DFT results

- FePdSbO$_{5}$ [P2/m]: r²SCAN+U+rVV10 unit-cell volume 363.5 Å³, number of atoms in the cell 32
- magnesium gallium aluminum telluride MgGaAlTe$_{4}$ [I$\bar{4}$]: r²SCAN unit-cell volume (Z = 2) 458.4 Å³
- sodium vanadium oxide NaV$_{2}$O$_{4}$ [C2/c]: LAK unit-cell volume (28 atoms) 331.5 Å³
- Sc(SH)S [Cmc2$_{1}$]: vdW-DF3-opt2 unit-cell volume 308.8 Å³, number of formula units Z 4
- cesium lead arsenide CsPbAs [R3m]: r²SCAN unit-cell volume (hexagonal axes, Z = 3) 343.7 Å³
- Sc$_{2}$PBi [R$\bar{3}$m]: PBEsol unit-cell volume (hexagonal axes, 12 atoms) 260.6 Å³, volume per atom 21.71 Å³
- rubidium gold bromide RbAuBr$_{4}$ [C2/c]: PBE unit-cell volume 905.5 Å³, number of atoms in the cell 24
- MgZrPtGa [F-43m]: r²SCAN unit-cell volume 281.3 Å³, number of atoms in the cell 16, volume per atom 17.58 Å³
- Hf4InC2Sb [P-6m2]: SevenNet-l3i5 (machine-learned potential) unit-cell volume 142.0 Å³, number of atoms in the cell 8
- hexagonal DyFe6Sn4Ge2 [P6/mmm, No. 191]: PBE unit-cell volume 212.2 Å³, number of formula units Z 1
- strontium tin sulfide SrSnS$_{3}$ [Cmcm]: HSE12+SOC unit-cell volume (20 atoms) 456.2 Å³
- CsKIn2O2 [Cm]: HSE06 unit-cell volume 314.6 Å³, number of formula units Z 2